r²SCAN gives MoZnMg$_2$N$_4$ [No. 121] an optical permittivity ε$_{opt}$ of 5.65, an ε$_0$ − ε$_∞$ of 5.95, an index of refraction (n) of 2.38, an optical birefringence of 0.233, a sub-gap reflectivity R of 0.166 and an electronic contribution to the polarizability of 14.6 Å³ per formula unit.
r2SCAN and r2SCAN+rVV10 gives palladium selenite (PdSeO$_3$) [No. 12] an optical permittivity ε$_{opt}$ of 5.03, an ε$_0$ − ε$_∞$ of 1.72, an index of refraction (n) of 2.24, an optical birefringence of 0.483, a sub-gap reflectivity R of 0.147 and an electronic contribution to the polarizability of 9.94 Å³ per formula unit.
r2SCAN and r2SCAN+rVV10 gives AlGeTe [No. 166] an optical permittivity ε$_{opt}$ of 8.97, an ε$_0$ − ε$_∞$ of 1.20, an index of refraction (n) of 3.00, an optical birefringence of 0.505, a sub-gap reflectivity R of 0.249 and an electronic contribution to the polarizability of 14.6 Å³ per formula unit.
r2SCAN and r2SCAN+rVV10 predicts that ScAgBaTe$_2$Se [No. 63] (remark: has imaginary modes) has an optical permittivity ε$_{opt}$ of 8.82, an index of refraction (n) of 2.97, an optical birefringence of 0.247, a sub-gap reflectivity R of 0.246, an electronic contribution to the polarizability of 29.4 Å³ per formula unit and an ω$_{LO}$,max of 237 cm^-1.
HSE gives Ag2BeSiS4 [I-4, No. 82] an optical permittivity ε$_{opt}$ of 5.53, an index of refraction (n) of 2.35, an optical birefringence of 0.090, a sub-gap reflectivity R of 0.163 and an electronic contribution to the polarizability of 22.0 Å³ per formula unit.
r²SCAN predicts that Sr4Sn4O11 [P1] has an optical permittivity ε$_{opt}$ of 5.06, an ε$_0$ − ε$_∞$ of 18.2, an index of refraction (n) of 2.25, an optical birefringence of 0.179, a sub-gap reflectivity R of 0.148 and an electronic contribution to the polarizability of 36.9 Å³ per formula unit.
HSE predicts that AgNbO$_7$Se$_2$ [No. 63] has an optical permittivity ε$_{opt}$ of 4.30, an index of refraction (n) of 2.07, an optical birefringence of 0.293, a sub-gap reflectivity R of 0.122 and an electronic contribution to the polarizability of 18.9 Å³ per formula unit.
HSE predicts that Pt2SnS6 [C2/m] has an optical permittivity ε$_{opt}$ of 8.89, an index of refraction (n) of 2.98, an optical birefringence of 1.010, a sub-gap reflectivity R of 0.248 and an electronic contribution to the polarizability of 32.1 Å³ per formula unit.
r2SCAN and r2SCAN+rVV10 gives cesium bromodiiodide (CsI$_2$Br) [No. 62] an optical permittivity ε$_{opt}$ of 4.10, an ε$_0$ − ε$_∞$ of 3.07, an index of refraction (n) of 2.02, an optical birefringence of 0.578, a sub-gap reflectivity R of 0.115 and an electronic contribution to the polarizability of 20.6 Å³ per formula unit.
HSE predicts that W$_3$Te$_4$Se$_2$ [No. 156] has an optical permittivity ε$_{opt}$ of 12.5, an index of refraction (n) of 3.54, an optical birefringence of 1.478, a sub-gap reflectivity R of 0.313 and an electronic contribution to the polarizability of 42.0 Å³ per formula unit.
r²SCAN predicts that Zn2ScSbO6 [R3] has an optical permittivity ε$_{opt}$ of 4.22, an ε$_0$ − ε$_∞$ of 14.3, an index of refraction (n) of 2.06, an optical birefringence of 0.032, a sub-gap reflectivity R of 0.119 and an electronic contribution to the polarizability of 13.7 Å³ per formula unit.
r2SCAN and HSE06 predicts that RuInO$_4$ [No. 14] has an optical permittivity ε$_{opt}$ of 7.61, an ε$_0$ − ε$_∞$ of 20.2, an index of refraction (n) of 2.76, an optical birefringence of 0.341, a sub-gap reflectivity R of 0.219 and an electronic contribution to the polarizability of 11.5 Å³ per formula unit.
r2SCAN and PBEsol+U gives Cu3 Dy1 O8 Pb2 Sr2 [P4/mmm] (remark: has imaginary modes) an optical permittivity ε$_{opt}$ of 7.27, an index of refraction (n) of 2.70, an optical birefringence of 0.270, a sub-gap reflectivity R of 0.211, an electronic contribution to the polarizability of 36.8 Å³ per formula unit and an ω$_{LO}$,max of 670 cm^-1.
HSE predicts that CuZrF$_6$·4H$_2$O [No. 14] has an optical permittivity ε$_{opt}$ of 2.17, an index of refraction (n) of 1.47, an optical birefringence of 0.045, a sub-gap reflectivity R of 0.037 and an electronic contribution to the polarizability of 13.1 Å³ per formula unit.
HSE gives ScLa$_3$S$_6$ [No. 58] an optical permittivity ε$_{opt}$ of 6.62, an index of refraction (n) of 2.57, an optical birefringence of 0.033, a sub-gap reflectivity R of 0.194 and an electronic contribution to the polarizability of 36.9 Å³ per formula unit.
r²SCAN predicts that TiAlYO$_5$ [No. 55] has an optical permittivity ε$_{opt}$ of 4.19, an ε$_0$ − ε$_∞$ of 10.9, an index of refraction (n) of 2.05, an optical birefringence of 0.072, a sub-gap reflectivity R of 0.118 and an electronic contribution to the polarizability of 10.8 Å³ per formula unit.
HSE predicts that Y$_6$SeO$_{12}$ [No. 148] has an optical permittivity ε$_{opt}$ of 3.77, an index of refraction (n) of 1.94, an optical birefringence of 0.022, a sub-gap reflectivity R of 0.102 and an electronic contribution to the polarizability of 28.7 Å³ per formula unit.
HSE gives potassium trifluoroargentate(II) (KAgF$_3$) [No. 62] an optical permittivity ε$_{opt}$ of 3.23, an index of refraction (n) of 1.80, an optical birefringence of 0.233, a sub-gap reflectivity R of 0.081 and an electronic contribution to the polarizability of 8.18 Å³ per formula unit.
HSE predicts that SrAu2S2 [I41/amd] has an optical permittivity ε$_{opt}$ of 6.03, an index of refraction (n) of 2.46, an optical birefringence of 0.018, a sub-gap reflectivity R of 0.177 and an electronic contribution to the polarizability of 17.7 Å³ per formula unit.
r²SCAN gives TiGe2O6 [C2/c] an optical permittivity ε$_{opt}$ of 3.71, an ε$_0$ − ε$_∞$ of 6.91, an index of refraction (n) of 1.93, an optical birefringence of 0.096, a sub-gap reflectivity R of 0.100 and an electronic contribution to the polarizability of 13.1 Å³ per formula unit.
In experiments on PbClF (P4/nmm), the refractive index is 2.1 (matlockite, at 589 nm). r²SCAN gives matlockite (PbClF) [P4/nmm] an optical permittivity ε$_{opt}$ of 4.28, an ε$_0$ − ε$_∞$ of 40.5, an index of refraction (n) of 2.07, an optical birefringence of 0.126, a sub-gap reflectivity R of 0.121 and an electronic contribution to the polarizability of 7.64 Å³ per formula unit.
r2SCAN and r2SCAN+rVV10 gives Zn$_2$CdTe$_3$ [No. 9] an optical permittivity ε$_{opt}$ of 7.76, an ε$_0$ − ε$_∞$ of 2.72, an index of refraction (n) of 2.79, an optical birefringence of 0.013, a sub-gap reflectivity R of 0.222 and an electronic contribution to the polarizability of 29.9 Å³ per formula unit.
HSE predicts that ErFeO$_3$ orthoferrite has an optical permittivity ε$_{opt}$ of 4.95, an index of refraction (n) of 2.22, an optical birefringence of 0.057, a sub-gap reflectivity R of 0.144 and an electronic contribution to the polarizability of 7.50 Å³ per formula unit.
HSE predicts that spinel zinc thioaluminate has an optical permittivity ε$_{opt}$ of 5.68, an index of refraction (n) of 2.38, an optical birefringence of 0.000, a sub-gap reflectivity R of 0.167 and an electronic contribution to the polarizability of 18.3 Å³ per formula unit.